Computed values

Compound & Space group & Functional & Volume of the conventional unit cell [Å³] & Number of atoms in the cell & Volume per atom [Å³] \\
\hline
monoclinic Ga$_4$Te$_5$Se & Cm, no. 8 & LDA & 568.4 & 20 & 28.42 \\